First-principles data

According to r²SCAN+rVV10, α-lanthanum sulfide has an E<sub>form</sub> of -2.54 eV/atom. As measured, La2S3 (Pnma) has a formation enthalpy of -1184.1 kJ/mol, or -2.4545 eV/atom (rhomb, 298 K).

According to r²SCAN with HSE06 band edges, Ge vacancy in Cu2HgGeSeS3 [Cm] has a no. of unpaired electrons for defect charge +2 of 0.00, a no. of unpaired electrons for defect charge 0 of 0.00, a no. of unpaired electrons for defect charge -1 of 1 and a no. of unpaired electrons for defect charge -2 of 0.00.